First-principles data

According to PET-OMAD-S (machine-learned potential), orthorhombic Au₃In₃Sb₂ (Pmm2) has a unit-cell volume of 197.3 Å³ and a number of atoms in the cell of 8.

According to r2SCANh, Ga2GeSe (I-42d) has a unit-cell volume of 377.6 Å³ and a number of atoms in the cell of 16.

At the MACE-MPA-0 (machine-learned potential) level, Co3Au (Pm-3m) shows a unit-cell volume (Z = 1) of 50.73 Å³ and a volume per atom of 12.68 Å³.

At the r2SCAN level, orthorhombic InAlB₂N₄ (Pmm2) shows a unit-cell volume (8 atoms) of 72.11 Å³ and a volume per atom of 9.014 Å³.

According to HISS, Cd4STe3 (Pmn21) has a unit-cell volume of 513.3 Å³ and a number of formula units Z of 2.

According to PBE, rhombohedral NaCu₄Sb₂ (R3̄m) has a unit-cell volume (hexagonal axes) of 409.1 Å³ and a number of formula units Z of 3.

At the PBEsol level, rhombohedral CdAl₄P₄Se (R3m) shows a unit-cell volume (hexagonal axes) of 649.8 Å³ and a number of formula units Z of 3.

According to r2SCAN, monoclinic NaLi₃Nb₄O₁₂ (C2) has a unit-cell volume of 484.6 Å³, a number of formula units Z of 2 and a volume per atom of 12.11 Å³.

At the PBEsol level, hexagonal FeGe (P6/mmm) shows a unit-cell volume (Z = 3) of 82.67 Å³.

According to rVV10, trigonal TiSSe (P3̄m1) has a unit-cell volume of 126.8 Å³, a number of atoms in the cell of 6 and a volume per atom of 21.13 Å³.

According to PBE, PbF2 (P-3m1) has a unit-cell volume (6 atoms) of 96.24 Å³.

At the SevenNet-l3i5 (machine-learned potential) level, rhombohedral Sr₂Pt (R3̄m) shows a unit-cell volume (hexagonal axes, Z = 3) of 354.0 Å³ and a volume per atom of 39.34 Å³.

According to r2SCAN, orthorhombic CsGaTiO₄ (Pna2₁) has a unit-cell volume (28 atoms) of 526.4 Å³.

According to PBEsol, orthorhombic AlScO₃ (Pnma) has a unit-cell volume of 208.1 Å³ and a number of atoms in the cell of 20.

At the r2SCAN level, monoclinic Rb₆BaBi₄Hf₄O₁₈ (P2/m) shows a unit-cell volume (Z = 1) of 612.5 Å³ and a volume per atom of 18.56 Å³.

At the PBE level, orthorhombic TbNiPtGe (Pna2₁) shows a unit-cell volume of 282.1 Å³, a number of formula units Z of 4 and a volume per atom of 17.63 Å³.

At the r2SCAN level, tetragonal Hf₂TaAl (P4/mmm) shows a unit-cell volume of 77.04 Å³ and a number of atoms in the cell of 4.

According to PET-OMat-S (machine-learned potential), orthorhombic Pb₂Si₂Ge₃C (Fmm2) has a unit-cell volume (32 atoms) of 753.3 Å³.

According to PBEsol, monoclinic Ba₂Bi₂O₂Se₃ (C2/m) has a unit-cell volume (Z = 2) of 470.3 Å³ and a volume per atom of 26.13 Å³.

At the PBE level, trigonal MnCoPI (P3m1) shows a unit-cell volume of 77.26 Å³ and a number of atoms in the cell of 4.

According to r2SCAN+rVV10, trigonal Na₂Sc₄S₅ (P3̄m1) has a unit-cell volume of 222.6 Å³ and a number of formula units Z of 1.

At the r2SCAN level, tetragonal LaZn₂P₂ (I4/mmm) shows a unit-cell volume (10 atoms) of 188.1 Å³.

At the r2SCAN level, monoclinic Ag₂In₂S₃O (Pm) shows a unit-cell volume of 162.7 Å³, a number of formula units Z of 1 and a volume per atom of 20.34 Å³.

According to r2SCAN+rVV10, orthorhombic La₅Sb₄S (Immm) has a unit-cell volume (20 atoms) of 658.4 Å³.

According to PBEsol, L12 scandium trialuminide (Pm3̄m) has a unit-cell volume (Z = 1) of 67.48 Å³.

According to r2SCAN, cubic LiLa₂Mg (Fm3̄m) has a unit-cell volume of 500.6 Å³ and a number of atoms in the cell of 16.

According to r2SCAN+rVV10, half-Heusler MnCoSb (F-43m) has a unit-cell volume (12 atoms) of 196.9 Å³ and a volume per atom of 16.41 Å³.

According to r2SCAN, PtNi3O6 (R3) has a unit-cell volume (hexagonal axes, 30 atoms) of 291.0 Å³.

According to r2SCAN, hexagonal KAlSi (P6̄m2) has a unit-cell volume of 85.09 Å³ and a number of formula units Z of 1.

At the PBE level, hexagonal CsMgBi (P6₃/mmc) shows a unit-cell volume (Z = 2) of 267.5 Å³.

According to PET-OMat-S (machine-learned potential), orthorhombic Y₄InN₅ (Immm) has a unit-cell volume (Z = 2) of 288.7 Å³.

According to PBE, hexagonal Ti₄InAlP₂ (P6̄m2) has a unit-cell volume of 140.8 Å³ and a number of atoms in the cell of 8.